When a $\mathrm{F_{S}}$ center in germanium disulfide (space group P4$_2$/nmc) (under the most favorable growth conditions for the defect) is calculated with r2SCAN+rVV10 with HSE06 band edges, the formation energy with the Fermi level at midgap is 1.09 eV.